crystal, space group, system, theory, remark, result
Al, -, -3.6% [111] uniaxial strain, LAK, -, ρλ figure of merit for basal-plane transport 5.206 10⁻¹⁶ Ω m²; c-axis resistivity scaling figure of merit (ρ_0λ) 5.854 10⁻¹⁶ Ω m²
Ag1 Hf1 Pt2, "I4/mmm, tetragonal", -, DFT-r2SCAN, -, ρλ figure of merit for basal-plane transport 20.48 10⁻¹⁶ Ω m²; c-axis resistivity scaling figure of merit (ρ_0λ) 9.631 10⁻¹⁶ Ω m²
B1 Hf1 N1 Nb1, "R3m, rhombohedral", -, DFT-r2SCAN, -, ρλ figure of merit for basal-plane transport 9.872 10⁻¹⁶ Ω m²; c-axis resistivity scaling figure of merit (ρ_0λ) 11.23 10⁻¹⁶ Ω m²
Sr2CaInN, P4/mmm, -, DFT-PBEsol, -, ρλ figure of merit for basal-plane transport 23.77 10⁻¹⁶ Ω m²; c-axis resistivity scaling figure of merit (ρ_0λ) 15.13 10⁻¹⁶ Ω m²; Poisson's ratio (Voigt–Reuss–Hill average) 0.230; isotropic aggregate V_P 4.406 km s⁻¹; aggregate shear-wave velocity V_S 2.610 km s⁻¹; Θ_D (elastic) 287.8 K
Al1 Cu1 Sr2, "R3m, rhombohedral", -, DFT-PBEsol, -, ρλ figure of merit for basal-plane transport 18.22 10⁻¹⁶ Ω m²; c-axis resistivity scaling figure of merit (ρ_0λ) 21.05 10⁻¹⁶ Ω m²; Poisson's ratio (Voigt–Reuss–Hill average) 0.364; isotropic aggregate V_P 2.919 km s⁻¹; aggregate shear-wave velocity V_S 1.352 km s⁻¹; Θ_D (elastic) 141.6 K
TiPdB, P-3m1, -, DFT-PBEsol, -, ρλ figure of merit for basal-plane transport 7.853 10⁻¹⁶ Ω m²; c-axis resistivity scaling figure of merit (ρ_0λ) 75.36 10⁻¹⁶ Ω m²; Poisson's ratio (Voigt–Reuss–Hill average) 0.270; isotropic aggregate V_P 6.569 km s⁻¹; aggregate shear-wave velocity V_S 3.690 km s⁻¹; Θ_D (elastic) 535.5 K
Ni1 P1 Ta1, "P6₃/mmc, hexagonal", constrained to the HfNiP lattice, DFT-PBEsol, doubtful: two programs disagree under PBEsol, ρλ figure of merit for basal-plane transport 40.06 10⁻¹⁶ Ω m²
Sb3 Si1 Zr2, "P4̄m2, tetragonal", -, DFT-PBEsol, -, ρλ figure of merit for basal-plane transport 19.99 10⁻¹⁶ Ω m²; c-axis resistivity scaling figure of merit (ρ_0λ) 89.56 10⁻¹⁶ Ω m²; Poisson's ratio (Voigt–Reuss–Hill average) 0.231; isotropic aggregate V_P 5.158 km s⁻¹; aggregate shear-wave velocity V_S 3.051 km s⁻¹; Θ_D (elastic) 361.9 K
In1 Mg2 Rh3, "P4/mmm, tetragonal", -, DFT-PBEsol, -, ρλ figure of merit for basal-plane transport 9.663 10⁻¹⁶ Ω m²; c-axis resistivity scaling figure of merit (ρ_0λ) 12.80 10⁻¹⁶ Ω m²; Poisson's ratio (Voigt–Reuss–Hill average) 0.281; isotropic aggregate V_P 5.257 km s⁻¹; aggregate shear-wave velocity V_S 2.902 km s⁻¹; Θ_D (elastic) 388.8 K
Al1 Sn1 Zr2, "I4/mmm, tetragonal", -, DFT-r2SCAN, -, ρλ figure of merit for basal-plane transport 10.59 10⁻¹⁶ Ω m²; c-axis resistivity scaling figure of merit (ρ_0λ) 14.60 10⁻¹⁶ Ω m²
C1 Ga1 Ta2, "R3̄m, rhombohedral", -, DFT-PBEsol, -, ρλ figure of merit for basal-plane transport 10.79 10⁻¹⁶ Ω m²; c-axis resistivity scaling figure of merit (ρ_0λ) 12.67 10⁻¹⁶ Ω m²